film of Fm-3m MgS (100) on I-42m Ag2ZnSnS4 (001); r2SCAN+rVV10 with HSE06 band edges; valence offset (film less substrate): -1.16 eV; conduction offset (film less substrate): 1.35 eV